PET-OMat-S (machine-learned potential) predicts that dimanganese phosphide (Mn<sub>2</sub>P) (P-62m) has a unit cell volume of 104.2 Å³ and a number of formula units Z of 3.
DFT-HSE06 gives Na<sub>2</sub>MnS<sub>2</sub> (Ibam) (remark: not the ground state) a unit cell volume of 449.1 Å³, a number of atoms in the cell of 20 and a volume per atom of 22.46 Å³.
DFT-r2SCAN predicts that TaTiCN (P4/mmm) has a cell volume of 41.56 Å³ and a number of atoms in the cell of 4.
DFT-PBEsol gives Ge<sub>3</sub>Si<sub>3</sub>N<sub>8</sub> (Imm2) a unit cell volume of 255.1 Å³ and a number of formula units Z of 2.
PET-MAD-S 1.6 (machine-learned potential) predicts that BaSrHfSnO<sub>6</sub> (P4<sub>2</sub>/mmc) has a unit cell volume of 280.3 Å³, a number of formula units Z of 2 and a volume per atom of 14.02 Å³.
PBEsol+D3(BJ) predicts that β-InSe (P63/mmc) has a unit cell volume of 221.0 Å³ and a number of atoms in the cell of 8.
r2SCANh gives wurtzstannite copper zinc silicon selenide a cell volume V (16 atoms) of 338.1 Å³.
DFT-PBEsol gives Au2AgNiIn2 (C2) a volume of the unit cell of 213.7 Å³ and a number of formula units Z of 2.
rev-vdW-DF2 gives B2NP (P-6m2) a unit cell volume (4 atoms) of 49.11 Å³.
DFT-PBE gives EuAuSb (P6<sub>3</sub>/mmc) a volume of the unit cell (6 atoms) of 162.7 Å³.
DFT-PBEsol gives CsKTe (F-43m) a volume of the conventional unit cell (Z = 4) of 613.2 Å³.
DFT-r2SCAN predicts that HoZrPt (P-62m) has a unit-cell volume of 202.9 Å³, a number of atoms in the cell of 9 and a volume per atom of 22.54 Å³.